crystal; symmetry; theory; result
monoclinic CaSn5Te6; C2/m; HSE06 + spin-orbit coupling; "undoped conductivity over relaxation time (third, 300 K) 1.7e-05 ×10¹⁸ per Ω m s; undoped conductivity over relaxation time (third, 600 K) 0.014 ×10¹⁸ per Ω m s; undoped conductivity over relaxation time (third, 900 K) 0.23 ×10¹⁸ per Ω m s"
CuAu-ordered GaAlAs2; P-4m2; r2SCAN + spin-orbit coupling; undoped conductivity over relaxation time (900 K) 0.0015 ×10¹⁸ per Ω m s